DFT-HSE06 gives As1 Ge1 P1 Zn1 (Cm) a unit cell volume (Z = 2) of 173.3 Å³. OFR2 gives Co2 Sn3 (P$\bar{3}$m1) a unit cell volume of 86.44 Å³ and a number of formula units Z of 1. DFT (LDA) gives In3AlN4 (Cm) a unit cell volume of 220.7 Å³ and a number of formula units Z of 2. rev-vdW-DF2 predicts that Al5 Ta1 (P4/nmm) has a unit cell volume of 193.2 Å³ and a number of atoms in the cell of 12. PET-OMAD-S (machine-learned potential) predicts that Ge1 Sn1 (Pmma) has a unit cell volume of 114.2 Å³ and a number of atoms in the cell of 4. r2SCAN+rVV10 predicts that CO (carbon monoxide) (F$\bar{4}$3m) has a unit cell volume of 80.94 Å³, a number of atoms in the cell of 8 and a volume per atom of 10.12 Å³. DFT-PBEsol predicts that PbCd3Se2Te2 (Amm2) has a unit cell volume of 504.3 Å³ and a number of formula units Z of 2. SevenNet-0 (machine-learned potential) gives CaNiN (P42/mmc) a unit cell volume of 89.17 Å³, a number of atoms in the cell of 6 and a volume per atom of 14.86 Å³. DFT-PBEsol predicts that O1 Si1 Sn3 (Cmcm) has a unit cell volume (Z = 4) of 399.8 Å³. SevenNet-l3i5 (machine-learned potential) predicts that cubic antiperovskite Ca$_{3}$SbN has a unit cell volume (5 atoms) of 115.8 Å³. DFT-r2SCAN gives In1 Mo1 Ti2 (P4/mmm) a unit cell volume of 69.56 Å³, a number of atoms in the cell of 4 and a volume per atom of 17.39 Å³. DFT-r2SCAN gives Al2 Pt1 Ti1 (P4/mmm) a unit cell volume of 60.02 Å³, a number of formula units Z of 1 and a volume per atom of 15.01 Å³. r2SCAN+rVV10 gives C$_{9}$H$_{13}$Cl$_{2}$N$_{3}$O$_{4}$PtS (P$\bar{1}$) a unit cell volume of 737.9 Å³ and a number of atoms in the cell of 66. DFT-r2SCAN predicts that ZrO2 (C2/m) has a unit cell volume of 356.4 Å³ and a number of atoms in the cell of 24. PET-OMAD-S (machine-learned potential) gives ScTiRh (P-62m) a unit cell volume (9 atoms) of 157.4 Å³ and a volume per atom of 17.49 Å³. DFT-r2SCAN predicts that Ruddlesden–Popper K$_{2}$SrTa$_{2}$O$_{7}$ has a unit cell volume (24 atoms) of 344.6 Å³.